DFT results

When tetragonal BaGaRh₂Sn (space group I4mm) is calculated with r2SCAN, the Drude plasma frequency is 3.54 eV, the root mean square (RMS) electron velocity on the Fermi surface is 5.38 ×10⁵ m/s, the ρ0 × λ is 22.4 ×10⁻¹⁶ Ω m², the minimum plasma energy ħω_p is 2.84 eV, the maximum plasma frequency is 4.65 eV and the ρ × λ (best axis) is 13.5 ×10⁻¹⁶ Ω m².

We ran r2SCAN on orthorhombic La₃Rh₄Sn₄ (space group Immm) and found that its Drude plasma frequency is 3.42 eV, its root mean square (RMS) electron velocity on the Fermi surface is 4.98 ×10⁵ m/s, its ρ0 × λ is 21.7 ×10⁻¹⁶ Ω m², its minimum plasma energy ħω_p is 2.96 eV, its maximum plasma frequency is 3.97 eV and its ρ × λ (best axis) is 16.6 ×10⁻¹⁶ Ω m².

When tetragonal BaCu₄Si₂ (space group I4/mcm) is calculated with r2SCAN, the Drude plasma frequency is 4.64 eV, the root mean square (RMS) electron velocity on the Fermi surface is 6.07 ×10⁵ m/s, the ρ0 × λ is 15.1 ×10⁻¹⁶ Ω m², the minimum plasma energy ħω_p is 4.37 eV, the maximum plasma frequency is 5.13 eV and the ρ × λ (best axis) is 12.3 ×10⁻¹⁶ Ω m².

When BiMnSn2Se5 (space group Cmc21) is calculated with r2SCAN+rVV10, the Drude plasma frequency is 1.40 eV, the root mean square (RMS) electron velocity on the Fermi surface is 2.47 ×10⁵ m/s, the ρ0 × λ is 65.9 ×10⁻¹⁶ Ω m², the minimum plasma energy ħω_p is 1.02 eV, the maximum plasma frequency is 1.87 eV and the ρ × λ (best axis) is 39.8 ×10⁻¹⁶ Ω m².